Computed values

Al2PAs (Pmc21)
functional: PET-OMAD-S (machine-learned potential)
unit-cell volume: 173.0 Å³
number of formula units Z: 2
volume per atom: 21.62 Å³